DFT results

Crystal & Symmetry & Case & Theory & Remark & Result \\
\hline
monoclinic HfO$_2$ & - & Ta–Zr defect pair (Ta$_{Hf}$–Zr$_{Hf}$) & DFT-HSE06 & shallow levels aren't counted & upper limit of the stable charge-state range 1 e; most negative stable charge state -1 e \\
Fr$_2$NbOF$_5$ & I4mm & - & DFT-HSE06 & - & calculated direct gap E$_g$^dir 6.30 eV; calculated electronic band gap E$_g$ with SOC included 6.15 eV; calculated smallest same-k valence-to-conduction gap with SOC 6.15 eV \\
rhodium selenide (Rh$_2$Se$_3$) & R$\bar{3}$c & - & DFT-r2SCAN & - & Rh 4d PDOS per atom integrated over occupied states 8.0; barycentre of the filled part of the Rh 4d band referenced to the Fermi energy -2.96 eV; Se 4p PDOS per atom integrated over occupied states 4.3; barycentre of the filled part of the Se 4p band referenced to the Fermi energy -3.99 eV \\
C7H5ONS & P21 & - & r²SCAN+rVV10 & - & N quadrupolar coupling constant C$_Q$ (absolute value) 3.05 MHz; highest-frequency N NQR line 2.55 MHz; sulfur electric field gradient (V$_{zz}$) 20.5 ×10²¹ V/m²; asymmetry parameter η of the S EFG tensor 0.70; S quadrupolar coupling constant C$_Q$ (absolute value) 34.4 MHz; highest-frequency S NQR line 18.5 MHz \\